| Crystal | Symmetry | Case | Theory | Result |
|---|---|---|---|---|
| diamond-cubic Ge | Fd-3m | C on Ge's site, in the growth that favours it most | r2SCAN with HSE06 band edges | defect formation energy at the valence band maximum (q = 0) 2.55 eV; defect formation energy at the valence band maximum (q = -1) 3.60 eV; defect formation energy at the valence band maximum (q = -2) 5.00 eV |
| In2Se3 | Imm2, orthorhombic | Zr_{In}, growth conditions most conducive to defect formation | r2SCAN+rVV10 with HSE06 band edges | defect formation energy at the valence band maximum (q = +1) 0.98 eV; defect formation energy at the valence band maximum (q = 0) 2.10 eV; defect formation energy at the valence band maximum (q = -1) 3.64 eV |